Calculated properties

Within rVV10, C6H18B3Cl6N3Ge3 [R3c] (on the lattice of C6H18B3Cl6N3Si3) is found to have an incompressibility of 16 GPa.
Within r2SCAN, Tb4Si2O7S3 [I41/amd] is found to have a valence-band separation E_v1 − E_v2 of 0.00 eV.